When KNa2ScBr6 in R3 is calculated with r²SCAN+rVV10, the unit cell volume (hexagonal axes) is 921.6 Å³, the number of atoms in the cell is 30 and the volume per atom is 30.72 Å³.

We ran r²SCAN on Ru$_{2}$Zn$_{2}$O$_{5}$ in C2/m, #12 and found that its cell volume is 193.3 Å³ and its number of formula units Z is 2.

When Cu$_{4}$Pd$_{4}$Pt in I4/mmm, #139 is calculated with r²SCAN, the cell volume is 244.3 Å³, the number of formula units Z is 2 and the volume per atom is 13.57 Å³.

We ran GGA-PBEsol on Ga$_{2}$NbZr$_{3}$C$_{2}$ in P3m1, #156 and found that its unit cell volume is 127.3 Å³ and its number of formula units Z is 1.

We ran DFT-LDA on Al$_{4}$Sr in Fmmm, #69 and found that its unit-cell volume (20 atoms) is 421.3 Å³.

When SnSr$_{6}$GeO$_{2}$ in Imm2, #44 is calculated with GGA-PBEsol, the cell volume V is 516.7 Å³ and the number of formula units Z is 2.

We ran r²SCANh on Ga$_{2}$Si$_{2}$O$_{7}$ in P2$_{1}$/c, #14 and found that its volume of the conventional unit cell is 472.6 Å³, its number of atoms in the cell is 44 and its volume per atom is 10.74 Å³.

We ran r²SCAN on AlGa$_{2}$CuIr$_{2}$Ti$_{3}$ in Amm2, #38 and found that its unit cell volume is 265.4 Å³, its number of atoms in the cell is 18 and its volume per atom is 14.74 Å³.